Computed values

| Compound | Space group | System | Method | Result |
|---|---|---|---|---|
| Pd3In intermetallic | Pmm2, orthorhombic | on the lattice of Pd3Ag | DFT (PBEsol) | average nearest-neighbor distance ⟨dNN⟩ 2.735 Å; mean In-site bond distance (CN = 12) 2.776 Å |
| Ba3Ti3O6(BO3)2 | P-62m, hexagonal | - | r2SCAN meta-GGA | calculated density 4.99 g/cm³; formation energy with respect to competing phases 14 meV/atom; cohesive energy per atom 6.55 eV/atom |
| ZrTiGa intermetallic | P4/nmm, tetragonal | - | r2SCAN meta-GGA | m(Ti) 0.72 μB |
| CoNi4Pt3 | P4/mmm | - | r2SCAN meta-GGA | heat of formation -0.07 eV/atom |
| strontium palladium antimonide Sr2PdSb3 | Pmm2, orthorhombic | - | r2SCAN+rVV10 | σ_abs/V for a small spherical nanoparticle in water at λ = 400–700 nm 14 μm²/μm³; σ_abs/V for a small spherical nanoparticle in water at λ = 700–1350 nm 8.4 μm²/μm³ |
| magnesium zinc sulfide Mg2ZnS3 | Cc, monoclinic | - | AMSET without the carriers' screening of phonons (r2SCAN's bands fitted to HSE06's, with spin-orbit coupling) | relative contribution of polar optical phonons to electron scattering in the pure crystal at 600 K 94 %; best-to-worst-axis S²σ ratio at 600 K from AMSET, at the electron concentration that maximizes the best-axis S²σ 1.0; maximum n-type power factor along the best axis at 600 K (AMSET) 3.0 μW/(cm K²); n-type electrical conductivity from AMSET at a carrier density of 10¹⁹ cm⁻³ and T = 600 K 58 S/cm; electron mobility at n = 10¹⁹ cm⁻³ and 600 K (AMSET) 36 cm²/Vs |
| CrAg intermetallic | P4/mmm, tetragonal | - | r2SCAN meta-GGA | calculated density 8.15 g/cm³; formation energy with respect to competing phases 197 meV/atom; cohesive energy per atom 2.98 eV/atom; density of states at the Fermi energy 0.18 per eV per atom |
| MgIn2SnAs4 | I-42m | - | HSE06 + SOC | Seebeck coefficient Sa of the undoped material at 600 K -540 μV/K; Seebeck coefficient Sa of the undoped material at 900 K -347 μV/K; thermoelectric power of the undoped crystal parallel to the c axis at 600 K -522 μV/K; thermoelectric power of the undoped crystal parallel to the c axis at 900 K -332 μV/K |
| magnesium protactinium oxide MgPa4O10 | I4/m, tetragonal | - | r2SCAN meta-GGA | net magnetic moment μ 0.13 μB per atom |
| L12 Pt3Sn(111) surface | Pm-3m, cubic | 6.9 Å film | r2SCAN+SOC | D(E) averaged from about 0.2 eV below to about 0.2 eV above EF 0.833 states/eV per atom |
| AlBNP | Pmm2 | +2.4% uniaxial strain along [001] | OFR2 | computed energy band gap 0.00 eV |
| barium neptunium zirconium oxide Ba4NpZr3O12 | Im-3m, cubic | - | r2SCAN+U | net magnetic moment μ 0.00 μB per atom |
| KCuHfSeS2 | Cmcm, orthorhombic | - | r2SCAN + SOC | spin splitting of the valence band 0.00 meV; valence-band spin-splitting strength αv 0.00 eV Å; spin-orbit-induced spin splitting in the conduction band 0.00 meV; spin-splitting coefficient αCB 0.00 eV Å |
| Nb5Zn | Cmmm | - | r2SCAN meta-GGA | electric field gradient Vzz at Zn -0.84 ×10²¹ V/m²; EFG asymmetry parameter η at the Zn site 0.56; absolute value of eQV_zz/h at the zinc nucleus 2.48 MHz; maximum zinc nuclear quadrupole resonance (NQR) frequency 0.705 MHz |
| CuZn2AlS4 | I-42m | Ni on Zn's site | r2SCAN with HSE06 band edges | unpaired electron count at charge +1 3; unpaired electron count at charge 0 2; unpaired electron count at charge -1 1 |
| HfCrRh14 intermetallic | P4/mmm, tetragonal | - | r2SCAN meta-GGA | cell volume per atom 14.1 Å3/atom |
| Cu2CdGeS2Se2 | C2, monoclinic | - | r2SCAN meta-GGA | heat of formation -0.48 eV/atom |
| mercury palladium bromide HgPdBr6 | C2/m, monoclinic | - | r2SCAN+rVV10 | electron effective mass at 16° from the a axis 0.85 m₀; conduction-band effective mass along b 1.1 m₀; me* at 16° from the ab-plane normal 1.8 m₀ |
| cesium magnesium zinc phosphide CsMgZn3P3 | Pmm2, orthorhombic | - | r2SCAN meta-GGA | electron effective mass m* 0.28 m₀ |
| potassium lanthanum sulfide KLaS2 | R-3m, rhombohedral | K(La) defect | r2SCAN+rVV10 with HSE06 band edges | photoluminescence linewidth at 300 K for recombination of a conduction-band electron with the defect in charge state -1 0.43 eV |
| lanthanum cerium titanium oxide LaCe3Ti4O12 | Pm, monoclinic | - | r2SCAN+U | occupation n_4f per Ce atom 1.2; band center ε_4f − E_VBM of occupied Ce states -0.86 eV; occupation n_3d per Ti atom 2.1; band center ε_3d − E_VBM of occupied Ti states -3.88 eV; occupation n_2p per O atom 4.9; band center ε_2p − E_VBM of occupied O states -5.09 eV |
| Ba(O2)3 | Pbca, orthorhombic | - | r2SCAN meta-GGA | net magnetic moment μ 0.29 μB per atom |
| Y3CuAg intermetallic | Cmcm, orthorhombic | - | r2SCAN meta-GGA | net magnetic moment μ 0.00 μB per atom |
| NaMgLa2 intermetallic | Pmm2, orthorhombic | - | MS0 | D(E) averaged from about 0.2 eV below to about 0.2 eV above EF 0.889 states/eV per atom; average vF 3.822 10⁵ m/s |